trigonal Np<sub>2</sub>ONS in P3m1, no. 156 | DFT (r2SCAN) | N-site μ<sub>spin</sub> magnitude (incl. SOC) 0.17 Bohr magnetons | net spin magnetic moment including spin–orbit interaction 6.71 μB per formula unit
rhombohedral PuU<sub>3</sub>Tl<sub>3</sub>Te<sub>8</sub> in R-3m, no. 166 | r2SCAN+rVV10 | U-site μ<sub>spin</sub> magnitude (incl. SOC) 2.43 Bohr magnetons | Pu-site μ<sub>spin</sub> magnitude (incl. SOC) 4.82 Bohr magnetons | net spin magnetic moment including spin–orbit interaction 12.55 μB per formula unit
monoclinic URb<sub>5</sub>S<sub>6</sub> in C2/m, no. 12 | r2SCAN+rVV10 | U-site μ<sub>spin</sub> magnitude (incl. SOC) 0.17 Bohr magnetons | S-site μ<sub>spin</sub> magnitude (incl. SOC) 0.14 Bohr magnetons | net spin magnetic moment including spin–orbit interaction 1.00 μB per formula unit
hexagonal Sn<sub>3</sub>Co<sub>2</sub> in P6<sub>3</sub>/mmc, no. 194 | DFT (r2SCAN) | Co-site μ<sub>spin</sub> magnitude (incl. SOC) 1.10 Bohr magnetons